Calculated properties

According to DFT-PBEsol, CdHg2S3 (space group C222) has a unit-cell volume (24 atoms) of 613.4 Å³ and a volume per atom of 25.56 Å³.

According to DFT-PBEsol, Pd5Pt3 (space group R-3m) has a unit-cell volume (hexagonal axes, 24 atoms) of 352.6 Å³.

At the r²SCAN+rVV10 level, MgRbTe3Tm (space group Cmcm) shows a unit-cell volume (Z = 4) of 829.7 Å³.

At the DFT-PBEsol level, CoCu (space group P4/mmm) shows a unit-cell volume of 21.98 Å³, a number of formula units Z of 1 and a volume per atom of 10.99 Å³.

At the PET-MAD-S 1.6 (machine-learned potential) level, Pd2Te3 (space group R-3c) shows a unit-cell volume (hexagonal axes) of 741.8 Å³ and a number of atoms in the cell of 30.

According to r²SCAN+rVV10, nickel dioxide (NiO2) (space group R-3m) has a unit-cell volume (hexagonal axes) of 87.33 Å³ and a number of atoms in the cell of 9.

At the r²SCAN+U level, Fe3Li5O8 (space group C2) shows a unit-cell volume of 275.5 Å³ and a number of formula units Z of 2.

According to r²SCAN+D3(BJ), Bi8Se3S (space group P3m1) has a unit-cell volume of 365.5 Å³, a number of formula units Z of 1 and a volume per atom of 30.46 Å³.

At the SevenNet-l3i5 (machine-learned potential) level, CoHf2Zr (space group Cmc21) shows a unit-cell volume (Z = 4) of 311.5 Å³.

According to r²SCAN+rVV10, NbRb3S3Te (space group Pmc21) has a unit-cell volume of 2193 Å³ and a number of atoms in the cell of 64.

At the vdW-DF2 level, LiAgCrO4 (space group I-4) shows a unit-cell volume (Z = 2) of 219.1 Å³ and a volume per atom of 15.65 Å³.

At the SevenNet-0 (machine-learned potential) level, NbV3Pt6Zn2 (space group I4mm) shows a unit-cell volume (24 atoms) of 361.7 Å³.

At the DFT-r2SCAN level, MnNi8Y3 (space group R3m) shows a unit-cell volume (hexagonal axes, Z = 3) of 516.6 Å³ and a volume per atom of 14.35 Å³.

At the DFT-PBEsol level, N2TeZr2 (space group P63/mmc) shows a unit-cell volume (Z = 2) of 163.1 Å³ and a volume per atom of 16.31 Å³.

According to PET-OMAD-S (machine-learned potential), Mg2Pb3SnS6 (space group P3m1) has a unit-cell volume of 269.4 Å³, a number of formula units Z of 1 and a volume per atom of 22.45 Å³.

According to DFT-PBE, Na2O2Pt (space group Immm) has a unit-cell volume of 141.2 Å³ and a number of atoms in the cell of 10.

According to PET-MAD-S 1.6 (machine-learned potential), As3In4P (space group Cm) has a unit-cell volume of 443.4 Å³ and a number of formula units Z of 2.

According to DFT-PBE, AlC2CuO6 (space group R-3) has a unit-cell volume (hexagonal axes) of 284.8 Å³, a number of formula units Z of 3 and a volume per atom of 9.494 Å³.

According to OFR2, CaPPt3 (space group P4mm) has a unit-cell volume of 86.30 Å³ and a number of formula units Z of 1.

According to PET-OMat-S (machine-learned potential), CCoY2Zn (space group P4/mmm) has a unit-cell volume of 90.23 Å³ and a number of atoms in the cell of 5.

According to DFT-r2SCAN, corundum-type titanium(III) oxide has a unit-cell volume (hexagonal axes, 30 atoms) of 309.3 Å³.

At the PET-MAD-S 1.6 (machine-learned potential) level, As2Nb3P2Ta (space group Cm) shows a unit-cell volume of 267.5 Å³ and a number of formula units Z of 2.

According to DFT-HSE06, CdMnO4Sn (space group P4122) has a unit-cell volume of 370.4 Å³ and a number of atoms in the cell of 28.

According to DFT (LDA), AlAsIn3N2P (space group P1) has a unit-cell volume (Z = 1) of 147.8 Å³.

At the SOGGA11 level, Ge2Pd2Y (space group P4/nmm) shows a unit-cell volume (10 atoms) of 189.8 Å³.

At the DFT-r2SCAN level, Li2O2Pt (space group Immm) shows a unit-cell volume (Z = 2) of 104.4 Å³.

At the MACE-MPA-0 (machine-learned potential) level, Au8ScTa (space group P4/m) shows a unit-cell volume (Z = 1) of 178.1 Å³.

At the r²SCAN+D3(BJ) level, CaZnOS (space group P63mc) shows a unit-cell volume of 135.8 Å³, a number of atoms in the cell of 8 and a volume per atom of 16.98 Å³.

According to vdW-DF-cx, fluorite titanium dioxide has a unit-cell volume of 110.6 Å³ and a number of atoms in the cell of 12.

At the DFT-r2SCAN level, Cu4O3Sr (space group C2/m) shows a unit-cell volume of 486.4 Å³ and a number of formula units Z of 4.

At the DFT-PBEsol level, Mg2Sc2Co (space group I4/mmm) shows a unit-cell volume of 194.5 Å³, a number of atoms in the cell of 10 and a volume per atom of 19.45 Å³.

According to r²SCANh, spinel sodium tungstate has a unit-cell volume of 747.0 Å³ and a number of atoms in the cell of 56.